Task: estimate the r²SCAN result for rhombohedral RuSi₁₅N₃₂ [R3̄, no. 148].
Answer: total magnetic moment 0.00 μB/formula unit

Q: What does GGA-PBE give for half-Heusler CoMnSb?
A: The total magnetic moment is 3.03 μB/formula unit.

Task: estimate the WC result for orthorhombic Fe₁₄AlSn [Cmmm, no. 65] (remark: another spin order may be lower).
Answer: total magnetic moment 28.30 μB/formula unit

Q: What does r²SCAN0 give for tetragonal Cs₃NaLiF₅ [I4mm, no. 107]?
A: The total magnetic moment is 0.00 μB/formula unit.

Task: estimate the r²SCAN result for orthorhombic Na₂AuAs [Cmcm, no. 63].
Answer: total magnetic moment 0.00 μB/formula unit

Q: What does r²SCAN+rVV10 give for monoclinic Pb₃TeO₆ [C2/c, no. 15]?
A: The total magnetic moment is 0.00 μB/formula unit.

Task: estimate the r²SCAN0 result for Ca3Cr2Si3O12 [Ia-3d] (remark: in its own antiferromagnetic order).
Answer: total magnetic moment 0.00 μB/formula unit

Q: What does r²SCAN give for Cs2TlCuSnTe4 [P212121]?
A: The total magnetic moment is 0.00 μB/formula unit.

Task: estimate the r²SCAN+rVV10 result for NaTlHg2F6 [Pmc21].
Answer: total magnetic moment 0.00 μB/formula unit

Task: estimate the r²SCAN+rVV10 result for KNaLi2Mg2Si2S8 [Pca21].
Answer: total magnetic moment 0.00 μB/formula unit

Task: estimate the GGA-PBEsol result for CrIr5As [P4/mmm] (remark: another spin order may be lower).
Answer: total magnetic moment 0.74 μB/formula unit

Q: What does r²SCAN give for trigonal RhIr₂O₆ [P321, no. 150]?
A: The total magnetic moment is 1.45 μB/formula unit.

Task: estimate the r²SCAN result for tetragonal CoZnGe [P4₂/mmc, no. 131].
Answer: total magnetic moment 0.20 μB/formula unit

Q: What does HSE give for MgHg4Te5 [I-4]?
A: The total magnetic moment is 0.00 μB/formula unit.

Task: estimate the r²SCAN result for rhombohedral Ti₄Au₄N₃ [R3̄m, no. 166].
Answer: total magnetic moment 0.00 μB/formula unit

Task: estimate the MS-B86bl result for CrCu3As2 [P-4m2] (remark: another spin order may be lower).
Answer: total magnetic moment 2.16 μB/formula unit

Q: What does r²SCAN give for tetragonal LuOF [P4/nmm, no. 129]?
A: The total magnetic moment is 0.00 μB/formula unit.

Task: estimate the r²SCAN result for hexagonal NbCoGa [P6₃/mmc, no. 194].
Answer: total magnetic moment 0.00 μB/formula unit

Task: estimate the GGA-PBE result for cubic GdZn [Pm3̄m, no. 221].
Answer: total magnetic moment 7.54 μB/formula unit

Q: What does r²SCAN give for rhombohedral Na₂MgZnH₆ [R3̄, no. 148]?
A: The total magnetic moment is 0.00 μB/formula unit.

Q: What does TASK give for tetragonal Mg₂Co₂Pb [P4/mbm, no. 127] (remark: another spin order may be lower)?
A: The total magnetic moment is 2.67 μB/formula unit.

Q: What does GGA-PBEsol give for cubic Mo₃Sb [Pm3̄n, no. 223]?
A: The total magnetic moment is 0.00 μB/formula unit.

Q: What does r²SCAN give for rhombohedral Sc₂CuAl₃ [R3̄m, no. 166] (remark: the magnetic order is undecided)?
A: The total magnetic moment is 0.00 μB/formula unit.

Q: What does r²SCAN+rVV10 give for orthorhombic NbSn₃ [Cmce, no. 64]?
A: The total magnetic moment is 0.00 μB/formula unit.

Task: estimate the r²SCAN+U result for CsCoO2 [Immm].
Answer: total magnetic moment 0.00 μB/formula unit

Q: What does r²SCAN give for orthorhombic Bi₃TaO₇ [C222₁, no. 20]?
A: The total magnetic moment is 0.00 μB/formula unit.

Q: What does HSE give for rhombohedral Ni₆V₂O₉ [R3̄, no. 148] (remark: the magnetic order is undecided)?
A: The total magnetic moment is 4.00 μB/formula unit.

Task: estimate the r²SCAN+U+rVV10 result for K4W3Mo3O20 [P21].
Answer: total magnetic moment 0.00 μB/formula unit

Task: estimate the GGA-PBEsol result for TiWCo4 [F-43m].
Answer: total magnetic moment 1.24 μB/formula unit

Q: What does HSE give for Ag2PbO2 [C2/c]?
A: The total magnetic moment is 0.00 μB/formula unit.

Task: estimate the PBEsol+SOC result for HoSH [P-6m2] (remark: another spin order may be lower).
Answer: total magnetic moment 3.83 μB/formula unit

Q: What does r²SCAN+rVV10 give for CsCl-type RuSi [Pm-3m]?
A: The total magnetic moment is 0.00 μB/formula unit.